Simulation summary

1. Pt5CdSi (space group P4/mmm): PET-OMat-S (machine-learned potential) unit cell volume 113.8 Å³, number of formula units Z 1, volume per atom 16.25 Å³
2. IrCu3 (space group R-3m): MACE-MPA-0 (machine-learned potential) volume of the conventional unit cell (hexagonal axes, 12 atoms) 154.2 Å³